- As2 O3 in #7: r²SCAN+D4 unit cell volume (20 atoms) 286.2 Å³, volume per atom 14.31 Å³
- orthorhombic perovskite SrPbO₃: r²SCAN+rVV10 cell volume V 292.0 Å³, number of formula units Z 4
- Si3 Ta1 Ti2 in #10: HSE12+SOC cell volume V (6 atoms) 87.51 Å³, volume per atom 14.59 Å³
- Al4HfTiO10 in Amm2: SevenNet-l3i5 (machine-learned potential) unit cell volume (32 atoms) 348.7 Å³